formula & symmetry & case & functional & remark & result & experiment \\
\hline
3R-tungsten diselenide & - & W self-interstitial & r2SCAN+rVV10 with HSE06 band edges & further charges may be stable & E$_{ZPL}$ (hole capture, initial charge 0) 0.88 eV; relaxation energy E$_{rel}$ (hole capture, initial charge 0) 0.14 eV; average vibrational quantum for hole capture by a center of charge 0 18 meV; lower bound on the HR factor for hole capture at charge 0 7.8; classical barrier ΔE$_{b}$ for non-radiative hole capture in the 0 charge state 1.00 eV; free-to-bound emission peak (radiative hole capture, initial q = 0) 0.74 eV & - \\
Ba$_{2}$Ge & P-62m & - & r²SCAN & - & shear elastic modulus 12 GPa; modulus of elasticity 32 GPa & - \\
CrReO$_{4}$ & C2/m & - & r2SCAN+U & - & interband transition threshold 0.31 eV; solar absorptance α$_{s}$ (opaque) 70 %; visible light transmittance of a 10 nm film 53 %; spectral extent of optical hyperbolicity 0.00 eV; average interband contribution to Im(ε) in the 800–2500 nm range 5.3 & - \\
GeTe$_{2}$ (germanium ditelluride) & Ibam & - & HSE & - & calculated energy gap 0.00 eV & GeTe2 (phase not stated): optical gap = 0.84 eV (film, annealed at 80 °C, partly crystallised, Tauc plot) \\
Cu$_{2}$ZnIn$_{2}$Se$_{2}$S$_{3}$ & Cm & - & SCAN+rVV10 & doubtful: it includes the strain energy of another functional's geometry & formation energy referenced to the Cm phases of Cu$_{2}$ZnIn$_{2}$S$_{5}$ and Cu$_{2}$ZnIn$_{2}$Se$_{5}$ 3.139 meV/atom & - \\
L10 TiGa & P4/mmm & - & r²SCAN & - & ΔH$_{f}$ -0.53 eV per atom & - \\
Cs$_{3}$Pb$_{2}$I$_{7}$ & I4/mmm & - & r2SCAN+rVV10 & - & nearest-neighbour bond length d(Pb–I) 3.12 Å; nearest-neighbour bond length d(Cs–I) 3.77 Å & - \\
ordered Cd$_{0.5}$Hg$_{0.25}$Zn$_{0.25}$Te & Cm & - & PET-MAD-S 1.6 (machine-learned potential) & - & ΔH$_{f}$ -0.48 eV per atom & - \\
CsNbO3 & R3m & - & MACE-MPA-0 (machine-learned potential) & - & lowest zone-centre optic mode frequency (negative when imaginary) 144.4 1/cm & - \\
CaGeP$_{2}$ & I-42d & - & r²SCAN & - & Ge quadrupolar coupling magnitude 26.8 MHz; position of the highest-frequency peak in the germanium NQR spectrum 4.46 MHz; zz component of the P electric-field-gradient tensor in its principal axis system 7.16 ×10²¹ V/m²; (V$_{xx}$ − V$_{yy}$)/V$_{zz}$ at the P site 0.90 & - \\
junction between GaSb and Zn$_{0.625}$Mg$_{0.375}$Se$_{0.1875}$Te$_{0.8125}$, pseudomorphic on GaSb(110) & - & - & HSE06 with spin–orbit coupling & - & VBO (GaSb relative to Zn$_{0.625}$Mg$_{0.375}$Se$_{0.1875}$Te$_{0.8125}$) 1.153 eV; calculated bandgap of GaSb 0.593 eV; calculated bandgap of Zn$_{0.625}$Mg$_{0.375}$Se$_{0.1875}$Te$_{0.8125}$ 2.147 eV & - \\
calciborite (calcium metaborate) & Pccn & - & r²SCAN & - & energy separation between the two highest valence bands 0.00 eV & - \\
Cs$_{3}$Sn$_{2}$Br$_{9}$ & P-3m1 & - & r2SCAN+rVV10 & may be too low, without LO-TO splitting & highest lattice vibrational frequency 208 1/cm & - \\
Ba2CaMoO6 & C2/m & - & HSE & - & calculated direct band gap 3.55 eV; calculated E$_{g}$^SOC 3.54 eV & - \\
amorphous SiO2/HfO2 with an oxide layer of 75% Ba and 25% Nb & - & - & r²SCAN & a learned potential made the glass & threshold voltage shift -1.18 V; increase in total thickness (Δd) 3.15 Å; excess energy per cation over the crystalline oxide -1.32 eV & - \\
Fe3B7O14 & Cc & - & r2SCAN+U and HSE06 & - & C$_{44}$ 92.1 GPa; C$_{55}$ 91.0 GPa; C$_{66}$ 108 GPa; C$_{15}$ 7.8 GPa; C$_{25}$ -6.1 GPa; C$_{35}$ 1.8 GPa & - \\